Sc6CoTe2 [P-62m] was studied in r²SCAN, with a core hole, where its average Sc 2p3/2 binding energy (core-hole method) equals 398.30 eV and its span of 2p3/2 XPS binding energies over all scandium sites equals 0.29 eV.